First-principles data

According to DFT-HSE06, the (11-20) surface of CdGaSbS (R3m) (ending in CdGaSbS over CdGaSbS, from the bulk band edges) has a surface electron affinity of 4.12 eV. According to r2SCAN+D4, Cd2InPN4 (Pmn21) (on the lattice of Mg2InPN4) (remark: doubtful) has a static relative permittivity of 9.3. According to r2SCAN, against HSE06's band edges, Pt on Ga's site in Ga7BN8 (Cm) has a donor level below the CBM of 2.22 eV, an acceptor transition level relative to the valence band maximum of 2.05 eV and a trap depth of the deepest defect level, relative to the nearest band edge of 1.35 eV. At the DFT-r2SCAN level, NbV2Rh (P4_2/mmc, no. 131) shows a Bader partial charge averaged over Nb sites of 0.64 e, a Bader partial charge averaged over V sites of 0.65 e and a Bader partial charge averaged over Rh sites of -1.94 e. According to r2SCAN+rVV10, the Ag2Ga2TeSe3 (11-1) surface (C2, no. 5) has a specific surface energy of 0.44 J/m^2. According to DFT-HSE06, ZnHfO3 (R3c) (+1.5% uniaxial strain along [1-100], other dimensions held) has a calculated minimum direct energy gap of 5.248 eV. According to r2SCAN shifted to the HSE06 gap + spin-orbit coupling, SrBiGaS4 (P2_1/m, no. 11) has a calculated onset–gap separation (E_onset − E_gap) of 0.13 eV, an absorption threshold for vertical transitions at α = 10 μm⁻¹ of 2.40 eV, an α_dir(589 nm) of 0.00 per μm and an ideal PCE at 0.5 μm absorber thickness (direct transitions only) of 17.6 %. According to DFT-r2SCAN, RhPd2Pt (P63/mmc) has a reflectance at 450 nm of 70 %, a reflectance at 550 nm of 73 %, a reflectance at 633 nm of 77 % and a reflectance at 650 nm of 77 %. According to DFT-PBEsol, In2Al2N3Sb (Pmm2, no. 25) has a softest optical mode frequency at q = 0 (negative if unstable) of 39.26 cm⁻¹. According to r2SCAN with HSE06 band edges, As-site N (N_{As}) in Ti2RhIrAs2 (Pm, no. 6) (1b position, fractional coordinates 0.12, 0.5, 0.88, optimal growth conditions for forming the defect) has a formation energy for E_F in the middle of the band gap of 5.85 eV. At the DFT-r2SCAN level, HP-LaPtSn shows a L* of 76, a CIE 1976 a* coordinate of 5, a colour coordinate b* of 3 and a CIE 1976 a,b chroma of 6. According to r2SCAN+rVV10, YZrBi (P4/nmm, no. 129) has a net spin moment of 0.17 μB/atom. According to DFT-PBEsol, TiCrC2 (P6_3/mmc, no. 194) has a theoretical density of 5.80 g/cm^3, an E_compound − E_competing phases of 34 meV/atom and a Fermi-level density of states of 0.10 per eV per atom. At the r2SCAN+rVV10 level, C32H32N2O4S4 (P-1, no. 2) shows a ΔE_f of -0.13 eV per atom. According to DFT-PBEsol, Rb2CuNiCl6 (P-3m1, no. 164) ((0001) biaxial strain, ε = +1%) has a net spin moment of 0.20 μB/atom. According to DFT-PBEsol, Ca2HgNSb (P4/mmm) has an electronic density of states near the Fermi level (within about 0.2 eV) of 0.275 states/eV per atom, an arithmetic mean of the Voigt and Reuss shear moduli of 36.67 GPa, a polycrystalline Young's modulus (Hill) of 92.99 GPa, a C11 of 123.0 GPa, a C12 of 25.04 GPa and a C13 of 48.49 GPa. At the r2SCAN+rVV10 level, selenium disulfide (P1, no. 1) shows a relative change in cell parameter a (%) for a relative volume change of 1% of 0.62, a relative change in lattice constant b (%) for a volume expansion of 1% of 0.19 and a % change in c per 1% change in cell volume of 0.27. According to r2SCAN+rVV10, zinc blende cadmium telluride (F-43m, no. 216) has a net spin moment of 0.00 μB/atom. At the DFT-HSE06 level, AlPO4-31 (R-3) shows a calculated E_g of 7.57 eV. Measurements on AlPO4 (phase not stated) find an optical gap of 8.1 eV. According to DFT-r2SCAN, KCa2PuO6 (R3) has an electron effective mass along [001] of 30 m_e. According to r2SCAN+rVV10 with HSE06 band edges, a Te self-interstitial (Te_{i}) in Zn3Te2Se (Cc, no. 9) (remark: further charges may be stable) has an unpaired electron count at charge +2 of 0.00, an unpaired electron count at charge 0 of 0.00 and an unpaired electron count at charge -1 of 1. At the DFT-r2SCAN level, YIrCu4 (F-43m, no. 216) shows a mean Bader atomic volume of yttrium of 13.1 Å^3, a mean Bader atomic volume of iridium of 21.9 Å^3 and a mean Bader atomic volume of copper of 12.3 Å^3. At the DFT-r2SCAN level, La11Au4Al9 (Cmmm, no. 65) shows a resistivity–mean free path product along the worst axis of 60.4 ×10⁻¹⁶ Ω m². At the r2SCAN+rVV10 level, Al7Cr3Te14 (P3, no. 143) shows an energy cost of exfoliation per unit area (ΔE_exf) of 18.0 meV Å⁻².